r²SCAN run on ScZrAsP (P4/mmm) finished: worst-axis ρ_0λ = 15.0 ×10⁻¹⁶ Ω m²
r²SCAN run on PbPtO2 (Imma) finished: energy above the ground-state hull = 10 meV atom⁻¹, cohesive energy of the solid = 4.45 eV per atom, theoretical density = 11.69 g/cc, ΔE_f with SOC = -0.843 eV per atom